Calculated properties

formula & space group & functional & result \\
\hline
orthorhombic Re3B & No. 63 & PBEsol & unit cell volume (16 atoms) 195.9 Å³ \\
Y3In2Ga3O12 garnet & - & r2SCAN & unit cell volume 1994 Å³; number of formula units Z 8 \\
hexagonal Rb2PaTaSe6 & No. 194 & r²SCAN+rVV10 & unit cell volume 1263 Å³; number of atoms in the cell 40 \\
cubic Y4PtZn & No. 216 & r2SCAN & unit cell volume (96 atoms) 2474 Å³ \\
Zr2GaC MAX phase & - & r2SCAN & unit cell volume 136.1 Å³; number of atoms in the cell 8 \\
trigonal InPO4 & No. 152 & PBEsol & unit cell volume (18 atoms) 252.7 Å³; volume per atom 14.04 Å³ \\
tetragonal Cu2BeSnS4 & No. 121 & r2SCAN & unit cell volume (16 atoms) 293.1 Å³ \\
monoclinic C22I14 & No. 12 & PET-MAD-S 1.6+D3(BJ) (machine-learned potential) & unit cell volume 1721 Å³; number of atoms in the cell 72 \\